Calculated properties

| compound | space group | functional | result |
|---|---|---|---|
| rock-salt NbC | - | SCAN | cell volume V (8 atoms) 89.55 Å³ |
| Cu2CdGe5S12 | I-4 | r2SCAN | cell volume V 870.8 Å³; number of atoms in the cell 40 |
| Al3GaSi2O10 | Pnn2 | PBEsol | cell volume V 352.1 Å³; number of formula units Z 2 |
| Ba3Sr4Gd3Lu3NiTe12 | R3 | r2SCAN | cell volume V (hexagonal axes, 78 atoms) 2771 Å³ |